Simulation summary

| compound | space group | theory | unit cell volume (4 atoms) [Å³] | volume per atom [Å³] |
|---|---|---|---|---|
| NbCu intermetallic | P4/nmm, #129 | r²SCAN | 60.74 | 15.18 |